{"formula": "orthorhombic Ag2HgSiS4", "sg": "Pmn21", "case": "Si-site vacancy (V_Si), growth conditions giving the lowest defect formation energy", "xc": "r2SCAN with HSE06 band edges", "remark": "further charges may be stable", "formation energy E_f of the defect with charge -3 for a Fermi level at the top of the valence band [eV]": 5.43, "formation energy E_f of the defect with charge -4 for a Fermi level at the top of the valence band [eV]": 7.02}
{"formula": "orthorhombic PbHg2ZnS4", "sg": "Pmm2", "xc": "rVV10", "average volume per atom [Å³/atom]": 26.8}